Calculated properties

triclinic SrFeF₆ (P1̄) was studied in r2SCAN+U, where its site moments (Fe) equals 3.28 μB.
tetragonal La₂NiRh₄Sb₃ (P4̄m2) was studied in r²SCAN, where its site moments (Ni) equals 0.75 μB.
trigonal CsEuCr₂O₈ (P3̄m1) was studied in r²SCAN, where its site moments (Eu) equals 5.93 μB.
Within r²SCAN, MnPdRh2S8 (P2/m) is found to have a site moments (Mn) of 4.11 μB, a site moments (Pd) of -0.04 μB and a site moments (Rh) of -0.40 μB.